r2SCAN+U run on CoZrBr6 in P2_1 (remark: the magnetic order is undecided) finished: total magnetic moment per formula unit = 0.00 μB
r2SCAN run on monoclinic CuF2 in P21/c (remark: not the ground state) finished: total magnetic moment per formula unit = 1.00 μB
r2SCAN run on ThCu4Al8 in I4/mmm finished: total magnetic moment per formula unit = 0.00 μB
PBEsol run on Fe3Pd5 in P4/mmm finished: total magnetic moment per formula unit = 10.67 μB
r2SCAN run on MgTa3N4 in P6_3/mmc finished: total magnetic moment per formula unit = 0.00 μB
LDA run on Mn4Hg3Pd in Im-3m finished: total magnetic moment per formula unit = 0.00 μB
r2SCAN run on Eu3SnN in Pm-3m finished: total magnetic moment per formula unit = 20.06 μB
r2SCAN+rVV10 run on HgPdO2 in C2/m finished: total magnetic moment per formula unit = 0.00 μB